DFT results

## ZrGeO4 (No. 119)
HSE06 hybrid DFT results
computed smallest direct gap: 5.194 eV

## TeAsI (No. 11)
PET-OMat-S+D3(BJ) (machine-learned potential) results
volume: 32.0 Å³/atom

## Mg3CrN3 (P63/mmc)
r2SCAN shifted to the HSE06 gap results
refractive index at 589 nm (across c): 2.14
refractive index at 589 nm (along c): 5.77

## rubidium ruthenium oxide Rb2RuO4 (No. 62), (101) slab, terminated by 2 O, with Rb beneath
r2SCAN meta-GGA results
filled surface states above valence top: 0.55 eV
empty surface states below conduction bottom: 0.24 eV
tensile surface stress averaged over directions: 0.1 N/m